Simulation summary

With DFT-r2SCAN, we obtain for Rb2PdF3Cl (space group Amm2) a volume of the unit cell of 314.0 Å³ and a number of formula units Z of 2.

Calculations on Ti₂Nb₂Ru (space group R3̄m) with DFT-PBEsol yield a volume of the unit cell (hexagonal axes) of 239.4 Å³ and a number of atoms in the cell of 15.

With DFT-r2SCAN, we obtain for KAsSiO (space group R3m) a volume of the unit cell (hexagonal axes) of 385.3 Å³ and a number of formula units Z of 3.

With vdW-DF2, we obtain for ZrSiS (space group P4/nmm) a volume of the unit cell (Z = 2) of 110.8 Å³.